Computed values

Compound & Symmetry & Theory & Result \\
\hline
Ag2PdSn & F-43m, #216 & MACE-MPA-0 (machine-learned potential) & volume of the conventional unit cell 292.1 Å³; number of formula units Z 4; volume per atom 18.26 Å³ \\
ZrNbF6 & Fm-3m, #225 & PBE & unit cell volume 584.3 Å³; number of formula units Z 4 \\
Li3RuH7 & P4_2/mnm, #136 & r2SCAN & volume of the unit cell (44 atoms) 347.2 Å³; volume per atom 7.890 Å³ \\
calcium dibromide (CaBr2) & P2_1/c, #14 & r²SCAN+rVV10 & unit cell volume (12 atoms) 352.2 Å³ \\
monoclinic calcium ferrate(IV) & - & HSE06 & unit cell volume 211.8 Å³; number of atoms in the cell 20; volume per atom 10.59 Å³ \\
BaSr4O5 & C2/m, #12 & r2SCAN & unit cell volume 359.7 Å³; number of atoms in the cell 20 \\
RuRhNiAl3 & P4mm, #99 & r2SCAN & unit cell volume 76.67 Å³; number of atoms in the cell 6 \\
Ca2TaO3 & C2/m, #12 & HSEsol & cell volume (Z = 2) 142.3 Å³ \\
lithium magnesium germanate (Li2MgGeO4) & I-4m2, #119 & r2SCAN & unit cell volume 138.1 Å³; number of atoms in the cell 16 \\
BaTeF6 & P2_1/c, #14 & r2SCAN & volume of the unit cell (32 atoms) 505.6 Å³ \\
ScNi4In & F-43m, #216 & N12 & unit cell volume 316.3 Å³; number of atoms in the cell 24 \\
CsLiBa2Th4N3F13 & Cmmm, #65 & r²SCAN+rVV10 & cell volume V 1494 Å³; number of atoms in the cell 96 \\
RbCl2 & I4/mmm, #139 & HISS & unit cell volume 465.1 Å³; number of atoms in the cell 12 \\
SrLiBi & P6_3/mmc, #194 & HSE06 & unit cell volume 176.7 Å³; number of formula units Z 2 \\
TaCd3 & Pm-3m, #221 & PBE & unit-cell volume (4 atoms) 79.46 Å³ \\
ScSeCl & Pmmn, #59 & rev-vdW-DF2 & unit cell volume 147.6 Å³; number of formula units Z 2 \\
BaGe3 & P6_3/mmc, #194 & r2SCAN & cell volume (8 atoms) 208.5 Å³; volume per atom 26.06 Å³ \\
Ni2ZnGa4 & R-3m & r2SCAN & unit cell volume (hexagonal axes, Z = 3) 326.1 Å³; volume per atom 15.53 Å³ \\
CuAu2PdIn & P3m1, #156 & LDA & unit cell volume (5 atoms) 86.74 Å³ \\
HfFeSi & Pnma, #62 & PBEsol & cell volume 169.6 Å³; number of atoms in the cell 12 \\
AuSn5Ge & P3m1 & r2SCAN & unit cell volume 2301 Å³; number of formula units Z 11 \\
Pb2SeTe & R-3m, #166 & PBEsol & unit cell volume (hexagonal axes) 368.4 Å³; number of formula units Z 3 \\
SrMnO3 & Pm-3m & HSE06 & cell volume (Z = 1) 54.00 Å³; volume per atom 10.80 Å³ \\
Zn2FeCr3O8 & R-3m, #166 & r2SCAN & volume of the conventional unit cell (hexagonal axes, Z = 3) 435.5 Å³ \\
tripotassium phosphide (K3P) & P6_3/mmc, #194 & SevenNet-0 (machine-learned potential) & unit-cell volume (8 atoms) 285.4 Å³ \\
NiCoO3 & R3c, #161 & r²SCAN+U+rVV10 & volume of the conventional unit cell (hexagonal axes, Z = 6) 261.3 Å³ \\
Sn6SiO8 & F-43m, #216 & MACE-MPA-0 (machine-learned potential) & cell volume V 1141 Å³; number of formula units Z 4; volume per atom 19.01 Å³ \\
BaMgAg3 & P6_3/mmc, #194 & r2SCAN & unit cell volume (Z = 2) 257.7 Å³ \\
TiSi3 & I4/mmm & r2SCAN & conventional cell volume 110.2 Å³; number of atoms in the cell 8; volume per atom 13.77 Å³ \\
RhCo & Amm2, #38 & PBEsol & volume of the unit cell 145.4 Å³; number of formula units Z 6 \\
zinc molybdenum oxide (ZnMoO4) & P2/c, #13 & r²SCAN+U & unit cell volume 130.8 Å³; number of formula units Z 2 \\
Ca3Al2P4 & C2/c, #15 & r2SCAN & cell volume 799.6 Å³; number of formula units Z 4; volume per atom 22.21 Å³ \\